Within PET-OMat-S (machine-learned potential), Co2Ge (Pnma) is found to have a unit-cell volume (12 atoms) of 139.0 Å³.